According to r²SCAN, Ag1 Gd2 Si3 in Imm2, No. 44 has a ρλ product along the least favorable axis of 46.6 ×10⁻¹⁶ Ω m².
According to r²SCAN, Cu2 Ni1 in Cmcm, No. 63 has a ρλ product along the least favorable axis of 16.7 ×10⁻¹⁶ Ω m².
At the r²SCAN level, Pd5 Pt4 in I4/mmm, No. 139 shows a ρλ product along the least favorable axis of 5.10 ×10⁻¹⁶ Ω m².
At the r²SCAN level, B3 Cr1 Ni1 in Cmcm, No. 63 shows a ρλ product along the least favorable axis of 111 ×10⁻¹⁶ Ω m².
At the r²SCAN level, Sc4Co2RhGa in R-3m shows a ρλ product along the least favorable axis of 532 ×10⁻¹⁶ Ω m².
According to r²SCAN, HfFeC in P-62m has a ρλ product along the least favorable axis of 57.3 ×10⁻¹⁶ Ω m² and a spin polarization P of the electric current of 12 %.
According to r²SCAN, Ga1 Ir2 Mn1 in P4/mmm, No. 123 has a ρλ product along the least favorable axis of 15.5 ×10⁻¹⁶ Ω m².
At the r²SCAN level, V1 Zn2 in Cmcm, No. 63 shows a ρλ product along the least favorable axis of 32.6 ×10⁻¹⁶ Ω m².